fluorite-type AuGa2
functional: PBEsol + SOC
ħΩ_p: 7.2 eV
Fermi velocity v_F (rms): 1.11 ×10⁶ m/s
spin-summed Fermi-level DOS: 0.31 per eV per atom
total e–ph coupling constant: 0.51
electron–phonon transport coupling constant λ_tr: 0.47
median phonon energy weighted by α_tr²F(ω)/ω: 11 meV
experimental value: electron–phonon coupling constant = 0.442 (fluorite, single crystal, by McMillan's formula, from measured Tc, assuming mu* = 0.1)

Pt2CuAl in #123
functional: PBEsol + SOC
a-axis plasma energy: 3.4 eV
c-axis plasma frequency: 4.6 eV

antiperovskite Ti3InC in Pm-3m
functional: DFT-r2SCAN
ħΩ_p: 2.9 eV
Fermi velocity v_F (rms): 0.28 ×10⁶ m/s
logarithmic average phonon frequency ω_log: 22 meV
α²F(ω)/ω-weighted RMS phonon energy: 29 meV
λ⟨(ħω)²⟩: 240 meV²
phonon energy ħω where cumulative λ(ω) reaches λ/2: 24 meV

CaAg in #63
functional: DFT-r2SCAN
ħΩ_p: 5.1 eV
Fermi velocity v_F (rms): 0.62 ×10⁶ m/s
logarithmic average phonon frequency ω_log: 9.6 meV
α²F(ω)/ω-weighted RMS phonon energy: 13 meV
λ⟨(ħω)²⟩: 46 meV²
phonon energy ħω where cumulative λ(ω) reaches λ/2: 9.3 meV

CsCl-type AuZn
functional: DFT-r2SCAN
ħΩ_p: 9.7 eV
Fermi velocity v_F (rms): 1.57 ×10⁶ m/s
logarithmic average phonon frequency ω_log: 4.6 meV
α²F(ω)/ω-weighted RMS phonon energy: 8.4 meV
λ⟨(ħω)²⟩: 52 meV²
phonon energy ħω where cumulative λ(ω) reaches λ/2: 4.8 meV